First-principles data

r2SCAN meta-GGA run on LiBa2CuP2 (space group P-6m2) finished: electron DOS mass mde = 1.3 m_0, effective density of states at the conduction band edge at room temperature = 3.6e+19 cm⁻³, energy distance from the lowest conduction band to the next = 0.08 eV, mh* = 0.39 m_0, DOS effective mass m*_DOS (holes) = 0.74 m_0, effective density of states for holes at room temperature = 1.6e+19 cm⁻³
r2SCAN meta-GGA run on TlCdAlF6 (space group Imma, No. 74) finished: electron DOS mass mde = 1.7 m_0, effective density of states at the conduction band edge at room temperature = 5.5e+19 cm⁻³, energy distance from the lowest conduction band to the next = 1.28 eV, mh* = 6.6 m_0, DOS effective mass m*_DOS (holes) = 12 m_0, effective density of states for holes at room temperature = 1e+21 cm⁻³
r2SCAN+U run on RbFeSbF6 (space group P1, No. 1) finished: electron DOS mass mde = 1.9 m_0, effective density of states at the conduction band edge at room temperature = 6.5e+19 cm⁻³, energy difference from the first conduction band to the next with the same spin = 0.17 eV, exchange splitting between the conduction band minima of the two spin channels = 0.11 eV, DOS effective mass m*_DOS (holes) = 23 m_0, effective density of states for holes at room temperature = 2.8e+21 cm⁻³
r2SCAN+U+rVV10 run on Ni(NO3)2·6H2O (space group P-1, No. 2) finished: electron DOS mass mde = 8.0 m_0, effective density of states at the conduction band edge at room temperature = 5.7e+20 cm⁻³, energy difference from the first conduction band to the next with the same spin = 0.15 eV, mh* = 16 m_0, DOS effective mass m*_DOS (holes) = 14 m_0, effective density of states for holes at room temperature = 1.3e+21 cm⁻³
r2SCAN meta-GGA run on Na4Ce3BiS8 (space group R-3m, No. 166) finished: electron DOS mass mde = 2.7 m_0, effective density of states at the conduction band edge at room temperature = 1.1e+20 cm⁻³, energy difference from the first conduction band to the next with the same spin = 0.04 eV, exchange splitting between the conduction band minima of the two spin channels = 0.06 eV, DOS effective mass m*_DOS (holes) = 19 m_0, effective density of states for holes at room temperature = 2e+21 cm⁻³
r2SCAN+rVV10 run on K2CdNpS4 (space group P2/m, No. 10) finished: electron DOS mass mde = 10 m_0, effective density of states at the conduction band edge at room temperature = 8.2e+20 cm⁻³, energy difference from the first conduction band to the next with the same spin = 0.05 eV, mh* = 1.7 m_0, DOS effective mass m*_DOS (holes) = 2.5 m_0, effective density of states for holes at room temperature = 1e+20 cm⁻³
r2SCAN meta-GGA run on Ba2HoNbO6 (space group Fm-3m) finished: electron DOS mass mde = 5.0 m_0, effective density of states at the conduction band edge at room temperature = 2.8e+20 cm⁻³, energy distance from the lowest conduction band to the next = 0.00 eV, mh* = 2.2 m_0, DOS effective mass m*_DOS (holes) = 7.2 m_0, effective density of states for holes at room temperature = 4.9e+20 cm⁻³
r2SCAN meta-GGA run on Rb2KOsO4 (space group I4/mmm, No. 139) finished: electron DOS mass mde = 8.1 m_0, effective density of states at the conduction band edge at room temperature = 5.8e+20 cm⁻³, energy difference from the first conduction band to the next with the same spin = 0.21 eV, mh* = 27 m_0, DOS effective mass m*_DOS (holes) = 19 m_0, effective density of states for holes at room temperature = 2.1e+21 cm⁻³